Task: estimate the revPBE result for Ta2AsP (Pc) (remark: doubtful: it includes the strain energy of another functional's geometry).
Answer: ΔH_mix relative to TaP (I41md) and TaAs (I41md) 22.73 meV atom⁻¹